ordered Sn0.1Ge0.9 in #8, indium-on-germanium substitution (In_Ge) (site 4 of 5), 1 in 27
functional: r2SCAN meta-GGA
DOS near EF (about ±0.4 eV): 0.130 states/eV per atom